Computed values

Within DFT-PBEsol, Fe₃PtNi₂ (P3m1) is found to have a cell volume V (6 atoms) of 71.65 Å³.

Ru₇Ga₃ (C2/m) was studied in HSE12s, where its cell volume V (Z = 2) equals 268.8 Å³ and its volume per atom equals 13.44 Å³.

Within DFT (LDA), hafnium titanate (I4₁/amd) is found to have a cell volume V of 278.0 Å³ and a number of atoms in the cell of 24.

Within DFT-r2SCAN, Ni2Sb3 (R-3c) is found to have a cell volume V (hexagonal axes, Z = 6) of 591.0 Å³.

Within MACE-MPA-0 (machine-learned potential), PtNi₂Cu₃ (P6̄m2) is found to have a cell volume V (Z = 1) of 75.11 Å³ and a volume per atom of 12.52 Å³.

Fe₅Be₂P (I4/mcm) was studied in DFT-r2SCAN, where its cell volume V (Z = 4) equals 335.0 Å³.

Within DFT-HSE06, La₆Bi₃PTe₂ (C2/m) is found to have a cell volume V (24 atoms) of 815.0 Å³.

Within DFT (LDA), PdAuAgIn (I-4m2) is found to have a cell volume V of 131.7 Å³ and a number of formula units Z of 2.

nickel titanium (P6̄m2) was studied in DFT-PBEsol, where its cell volume V (Z = 1) equals 26.31 Å³.

CdMnGeCl₆ (P4₂nm) was studied in r2SCAN+U+rVV10, where its cell volume V (Z = 2) equals 440.1 Å³.

Within DFT-r2SCAN, Ni₃W (Pm3̄m) is found to have a cell volume V (Z = 1) of 47.11 Å³.

Within r2SCAN+rVV10, Sr₂NbMoO₆ (P6₃/mmc) is found to have a cell volume V of 523.2 Å³ and a number of formula units Z of 4.